Calculated properties

r2SCAN predicts that YPdAl2 (Cmcm) has a PDOS(EF) of yttrium 4d orbitals per eV per atom of Y of 0.74, a PDOS(EF) of palladium 4d orbitals per eV per atom of Pd of 0.12 and a PDOS(EF) of aluminum 3p orbitals per eV per atom of Al of 0.31.

r²SCAN+rVV10 with HSE06 band edges gives a Fm-3m ZrC (100) contact on Fm-3m Li2O (111) (remark: this method failed a lab check: a barrier's change between two metals on one substrate) an n-type Schottky barrier of 4.18 eV and a p-type Schottky barrier of 2.49 eV.

RS-DDH predicts that Fe at the Si position in CaZnSi2O6 clinopyroxene (1 in every 8 substituted) (remark: doubtful) has a calculated largest gap near EF of 3.479 eV.

r²SCAN with HSE06 band edges predicts that O at the P position in orthorhombic ZnSnP14 (Pnma) (Wyckoff position 8d at (0.14, 0.05, 0.12), chemical potential limit that minimizes the defect formation energy) has a formation energy for EF in the middle of the band gap of 1.78 eV.

rVV10 predicts that trigonal ZrHf2S2Se4 (P3m1) (constrained to the ZrPt2S2Se4 lattice) has a lowest zone-center optical phonon frequency (negative if imaginary) of 35.33 1/cm.

r²SCAN+rVV10 gives C17H14CuN5S (P-1) an EFG tensor eigenvalue Vzz for Cu of 4.86 ×10²¹ V/m², an asymmetry parameter of the electric field gradient at Cu of 0.02, a size of the Cu NMR quadrupolar coupling CQ of 25.9 MHz, a highest Cu NQR frequency of 12.9 MHz, an EFG tensor eigenvalue Vzz for S of 21.4 ×10²¹ V/m² and an asymmetry parameter of the electric field gradient at S of 0.21.

r2SCAN predicts that orthorhombic Cu2CdGeTe2S2 (Fmm2) has a barycentre of the filled part of the S 3p band referenced to the valence band edge Ev of -4.21 eV.

PET-MAD-S 1.6 (machine-learned potential) gives rhombohedral Mg4Au2In (R-3m) a lowest zone-center optical phonon frequency (negative if imaginary) of 50.87 1/cm.

SevenNet-0+D3(BJ) (machine-learned potential) predicts that triclinic Hf3ZrO8 (P-1) has a polycrystalline shear modulus in the Voigt-Reuss-Hill approximation of 83.86 GPa, an isotropic Young's modulus in the Voigt–Reuss–Hill (VRH) scheme of 219.8 GPa, a highest phonon frequency at q = 0 for the cell used in the calculation of 666.5 1/cm, a ΔE relative to the Pm configuration of -0.178 meV/atom, a ν_VRH of 0.310 and a longitudinal sound velocity vl (polycrystalline) of 5.401 km s⁻¹.

Boltzmann equation in r²SCAN predicts that Sc4Te5Se (C2/m) has a r2SCAN BTE coherent share of κ_lat at 300 K of 5.39 % and a mean fractional phonon linewidth ⟨Γ/ω⟩ at T = 300 K from r²SCAN of 2.1 %.

PBEsol gives Li3YSb2 (P-3m1) a density of states N(E) averaged over approximately EF ± 0.2 eV of 0.069 states/eV per atom.

r2SCAN gives a (111)-oriented pyrite-type IrO2 surface (terminated by 3 O over O) a WF of 5.98 eV.